First-principles data

DFT-r2SCAN gives BaIrO5 (P-1) a largest atom-resolved magnetic moment of 0.25 μ_B, a J_s of 0.00 T and an energy change from FM to the most stable non-FM ordering of -30 meV per magnetic atom.

DFT-r2SCAN predicts that K4LiSn2N3 (potassium lithium tin nitride) (P2_12_12_1) has a largest atom-resolved magnetic moment of 0.32 μ_B and a J_s of 0.00 T.

DFT-r2SCAN predicts that the Ti-Ni-Zn compound Ti2Ni3Zn (P-3m1) (remark: the magnetic order is undecided) has a largest atom-resolved magnetic moment of 0.17 μ_B, a J_s of 0.00 T, a magnitude of the spin polarisation of the Fermi-level density of states of 0.00 % and an energy change from FM to the most stable non-FM ordering of 0.0 meV per magnetic atom.

r2SCAN+rVV10 predicts that MnAs2Se4 (R-3m) has a largest atom-resolved magnetic moment of 4.28 μ_B, a J_s of 0.00 T and an energy change from FM to the most stable non-FM ordering of -4 meV per magnetic atom.

DFT-r2SCAN gives La3NiO4 (lanthanum nickel oxide) (P3m1) (remark: the magnetic order is undecided) a largest atom-resolved magnetic moment of 0.42 μ_B, a J_s of 0.01 T, a magnitude of the spin polarisation of the Fermi-level density of states of 19 % and an energy change from FM to the most stable non-FM ordering of 0.0 meV per magnetic atom.

r2SCAN+U predicts that NiCr2GeO6 (R3) has a largest atom-resolved magnetic moment of 2.50 μ_B, a J_s of 0.48 T and an energy change from FM to the most stable non-FM ordering of -22 meV per magnetic atom.

DFT-r2SCAN gives antiperovskite CoNi3N a largest atom-resolved magnetic moment of 2.08 μ_B, a J_s of 0.72 T, a magnitude of the spin polarisation of the Fermi-level density of states of 69 % and an energy change from FM to the most stable non-FM ordering of 94 meV per magnetic atom.

r2SCAN+rVV10 gives CsGdSe4 (cesium gadolinium selenide) (P4/nbm) a largest atom-resolved magnetic moment of 7.02 μ_B, a J_s of 0.00 T and an energy change from FM to the most stable non-FM ordering of -3 meV per magnetic atom.

DFT-HSE06 gives Sr23SnNb4O32 (Cm) (remark: the magnetic order is undecided) a largest atom-resolved magnetic moment of 0.45 μ_B, a J_s of 0.00 T and an energy change from FM to the most stable non-FM ordering of -2 meV per magnetic atom.

DFT-r2SCAN gives UPdSb2 (uranium palladium antimonide) (P4/nmm) a largest atom-resolved magnetic moment of 2.45 μ_B, a J_s of 0.00 T, a magnitude of the spin polarisation of the Fermi-level density of states of 0.00 % and an energy change from FM to the most stable non-FM ordering of -142 meV per magnetic atom.

DFT-HSE06 gives Pb2FeRuO6 (lead iron ruthenium oxide) (I4mm) a largest atom-resolved magnetic moment of 3.79 μ_B and a J_s of 0.00 T.

DFT-r2SCAN predicts that KCoO2 (potassium cobalt oxide) (P4/nmm) (remark: the magnetic order is undecided) has a largest atom-resolved magnetic moment of 2.59 μ_B and a J_s of 0.00 T.